{"compound": "amorphous In–Ga–Zn–O (14.3 at.% In, 14.3 at.% Ga, 14.3 at.% Zn and 57.1 at.% O)", "system": "substitutional La on the In site", "method": "hybrid DFT (HSE06)", "remark": "this method failed its lab check; a learned potential made the glass; the carrier often lies away from the defect", "site-to-site standard deviation of the ε(+1/0) transition level relative to the valence band maximum [eV]": 0.18}